Computed values

Fe3Co4Pt [I4/mmm] | EAM (force field) (remark: doubtful: it relaxed to a cell whose proportions differ from the given one's by over 8%) | unit cell volume 182.0 Å³ | number of atoms in the cell 16
3R-tantalum(IV) selenide | r2SCAN+rVV10 | unit cell volume (hexagonal axes, Z = 3) 199.9 Å³ | volume per atom 22.21 Å³
monoclinic Ag4InSn3Sb4 [Pm, #6] | AM05 | unit cell volume (12 atoms) 276.9 Å³ | volume per atom 23.08 Å³
tetragonal YCr4C4 [P42/nmc, #137] | r2SCAN | unit cell volume (18 atoms) 186.8 Å³
NiSiP2 [P-4m2] | revTPSS | unit cell volume (4 atoms) 66.23 Å³ | volume per atom 16.56 Å³
Cs3Bi3Se5S [Cm] | PET-OMAD-S (machine-learned potential) | unit cell volume (Z = 2) 779.1 Å³
D019 WIr3 [P63/mmc] | MACE-MPA-0 (machine-learned potential) | unit cell volume (Z = 2) 117.3 Å³
rhombohedral sodium yttrium sulfide (NaYS2) [R-3m, #166] | PBEsol | unit cell volume (hexagonal axes, Z = 3) 265.0 Å³
cubic ZnFe2S4 [Fd-3m, #227] | PBE | unit cell volume (56 atoms) 922.8 Å³
tetragonal Hf3TiRh2 [P4mm, #99] | r2SCAN | unit cell volume 106.5 Å³ | number of formula units Z 1
triclinic SbAsN2O2 [P1, #1] | LDA (remark: doubtful: it relaxed to a cell whose proportions differ from the given one's by over 8%) | unit cell volume (6 atoms) 96.71 Å³
cubic CaLaCoGa [F-43m, #216] | r2SCAN (remark: not the ground state) | unit cell volume 390.4 Å³ | number of formula units Z 4
Nb3Mo3CuAl [R3] | MACE-MPA-0 (machine-learned potential) | unit cell volume (hexagonal axes, Z = 3) 385.8 Å³
monoclinic BaSr2TeS2 [Cc, #9] | PBEsol | unit cell volume 757.0 Å³ | number of atoms in the cell 24
hexagonal Be3VN3 [P-6m2, #187] | PBE | unit cell volume 51.17 Å³ | number of atoms in the cell 7 | volume per atom 7.310 Å³
rhombohedral ScNi2Ge [R-3m, #166] | r2SCAN | unit cell volume (hexagonal axes) 163.7 Å³ | number of atoms in the cell 12